Computed values

uranyl chloride (Pnma), at 300 K
functional: DFT-r2SCAN
cubic anharmonic force as a percentage of the harmonic force at classical thermal displacements: 16

Ca2MnWN4 (Pmn21), at 600 K
functional: DFT-r2SCAN
cubic anharmonic force as a percentage of the harmonic force at classical thermal displacements: 21
4ph percentage of the scattering rate of heat-carrying modes: 8
tunnelling contribution as a percentage of thermal conductivity: 9

K3ZrIr2O9 (P63/mmc), at 600 K
functional: DFT-r2SCAN
cubic anharmonic force as a percentage of the harmonic force at classical thermal displacements: 24
4ph percentage of the scattering rate of heat-carrying modes: 13
tunnelling contribution as a percentage of thermal conductivity: 21

Ca₄GeP₄ (P4₂/nmc), at 600 K
functional: DFT-r2SCAN
cubic anharmonic force as a percentage of the harmonic force at classical thermal displacements: 27
4ph percentage of the scattering rate of heat-carrying modes: 10
tunnelling contribution as a percentage of thermal conductivity: 18

Zn₅In₂S₈ (I4̄m2), at 300 K
functional: DFT-r2SCAN
cubic anharmonic force as a percentage of the harmonic force at classical thermal displacements: 20
4ph percentage of the scattering rate of heat-carrying modes: 10
tunnelling contribution as a percentage of thermal conductivity: 2

platinum diselenide (R3̄m), at 300 K
functional: r2SCAN+rVV10
cubic anharmonic force as a percentage of the harmonic force at classical thermal displacements: 15
4ph percentage of the scattering rate of heat-carrying modes: 7
tunnelling contribution as a percentage of thermal conductivity: 0.00

CaScO(BO₃) (Pnma), at 300 K
functional: DFT-r2SCAN
cubic anharmonic force as a percentage of the harmonic force at classical thermal displacements: 14
4ph percentage of the scattering rate of heat-carrying modes: 14
tunnelling contribution as a percentage of thermal conductivity: 22

BaBiAlO4 (P21/m), at 300 K
functional: DFT-r2SCAN
cubic anharmonic force as a percentage of the harmonic force at classical thermal displacements: 16
4ph percentage of the scattering rate of heat-carrying modes: 23
tunnelling contribution as a percentage of thermal conductivity: 20

Ga₂SiS (I4̄2d), at 300 K
functional: DFT-r2SCAN
cubic anharmonic force as a percentage of the harmonic force at classical thermal displacements: 17
4ph percentage of the scattering rate of heat-carrying modes: 9
tunnelling contribution as a percentage of thermal conductivity: 2

magnesium aluminate (P3m1), at 300 K
functional: DFT-r2SCAN
cubic anharmonic force as a percentage of the harmonic force at classical thermal displacements: 12
4ph percentage of the scattering rate of heat-carrying modes: 2

Ag₄Bi₂O₅ (Pnna), at 300 K
functional: DFT-r2SCAN
cubic anharmonic force as a percentage of the harmonic force at classical thermal displacements: 21
4ph percentage of the scattering rate of heat-carrying modes: 17
tunnelling contribution as a percentage of thermal conductivity: 43

thallium tetrathiophosphate (Pnma), at 300 K
functional: r2SCAN+rVV10
cubic anharmonic force as a percentage of the harmonic force at classical thermal displacements: 19
4ph percentage of the scattering rate of heat-carrying modes: 22
tunnelling contribution as a percentage of thermal conductivity: 42

Ca₂AlTiSi₂O₉F (P1), at 600 K
functional: DFT-r2SCAN
cubic anharmonic force as a percentage of the harmonic force at classical thermal displacements: 19
4ph percentage of the scattering rate of heat-carrying modes: 20
tunnelling contribution as a percentage of thermal conductivity: 41

Mg4CdSe5 (P3m1), at 300 K
functional: r2SCAN+rVV10
cubic anharmonic force as a percentage of the harmonic force at classical thermal displacements: 22
4ph percentage of the scattering rate of heat-carrying modes: 18

Gd2Pd2O5 (P42/m), at 600 K
functional: DFT-r2SCAN
cubic anharmonic force as a percentage of the harmonic force at classical thermal displacements: 22
4ph percentage of the scattering rate of heat-carrying modes: 12
tunnelling contribution as a percentage of thermal conductivity: 13

BaLaAgSe₂S (Cmcm), at 300 K
functional: r2SCAN+rVV10
cubic anharmonic force as a percentage of the harmonic force at classical thermal displacements: 21
4ph percentage of the scattering rate of heat-carrying modes: 11
tunnelling contribution as a percentage of thermal conductivity: 5

Sn3O4 (Pbam), at 300 K
functional: DFT-r2SCAN
cubic anharmonic force as a percentage of the harmonic force at classical thermal displacements: 17
4ph percentage of the scattering rate of heat-carrying modes: 12
tunnelling contribution as a percentage of thermal conductivity: 4

rock-salt BaS (Fm-3m), at 300 K
functional: r2SCAN+rVV10
cubic anharmonic force as a percentage of the harmonic force at classical thermal displacements: 18
4ph percentage of the scattering rate of heat-carrying modes: 11
tunnelling contribution as a percentage of thermal conductivity: 1

Ba₆TeS₅ (C2/m), at 300 K
functional: r2SCAN+rVV10
cubic anharmonic force as a percentage of the harmonic force at classical thermal displacements: 20
4ph percentage of the scattering rate of heat-carrying modes: 6

YGeF₇ (P2₁), at 300 K
functional: DFT-r2SCAN
cubic anharmonic force as a percentage of the harmonic force at classical thermal displacements: 16
4ph percentage of the scattering rate of heat-carrying modes: 25
tunnelling contribution as a percentage of thermal conductivity: 25

Sr₃AsP (P2₁/c), at 600 K
functional: r2SCAN+rVV10
cubic anharmonic force as a percentage of the harmonic force at classical thermal displacements: 25
4ph percentage of the scattering rate of heat-carrying modes: 13
tunnelling contribution as a percentage of thermal conductivity: 31

lanthanum vanadate (I4₁/a), at 600 K
functional: DFT-r2SCAN
cubic anharmonic force as a percentage of the harmonic force at classical thermal displacements: 21
4ph percentage of the scattering rate of heat-carrying modes: 10
tunnelling contribution as a percentage of thermal conductivity: 18

Mg₂Se₃O₈ (C2/c), at 300 K
functional: DFT-r2SCAN
cubic anharmonic force as a percentage of the harmonic force at classical thermal displacements: 14
4ph percentage of the scattering rate of heat-carrying modes: 19
tunnelling contribution as a percentage of thermal conductivity: 29

Bi2NiO6 (Pnnm), at 300 K
functional: r2SCAN+U
cubic anharmonic force as a percentage of the harmonic force at classical thermal displacements: 16
4ph percentage of the scattering rate of heat-carrying modes: 4
tunnelling contribution as a percentage of thermal conductivity: 1